First-principles data

r²SCAN gives TaVP (space group Pnma) an E_hull of 0.0 meV per atom, a crystal binding energy relative to isolated atoms of 6.25 eV/atom, a total density of states (TDOS) at EF of 0.57 per eV per atom, an unenhanced Sommerfeld coefficient γ of 4.05 mJ/(mol K²), a calculated density of 10.55 g/cc and a formation energy E_f calculated with spin–orbit coupling (SOC) of -0.911 eV/atom.
r2SCAN+U gives monoclinic Cu2P3O9 (space group No. 12) an E_hull of 64 meV per atom, a total density of states (TDOS) at EF of 0.29 per eV per atom, an unenhanced Sommerfeld coefficient γ of 9.5 mJ/(mol K²) and a calculated density of 3.57 g/cc.
PBEsol+DMFT gives orthorhombic CoNiPt2 (space group No. 47) (ordered, space group Pmmm, 17% unlike pairs) a Sommerfeld coefficient γ of 48.92 mJ/(mol K²).
r²SCAN predicts that tetragonal Y2RhPt3Si4 (space group No. 115) has an E_hull of 0.0 meV per atom, a crystal binding energy relative to isolated atoms of 6.13 eV/atom, a total density of states (TDOS) at EF of 0.43 per eV per atom, an unenhanced Sommerfeld coefficient γ of 10.1 mJ/(mol K²), a calculated density of 9.64 g/cc and a formation energy E_f calculated with spin–orbit coupling (SOC) of -1.182 eV/atom.